DFT results

formula & space group & functional & layer thickness between outermost nuclei [Å] & layer strain when freed [%] & layer spacing in the crystal [Å] & shortest contact between layers [Å] \\
\hline
GaSiSe & #166 & r²SCAN+rVV10 & 7.83 & 0.0 & 11.11 & 3.94 \\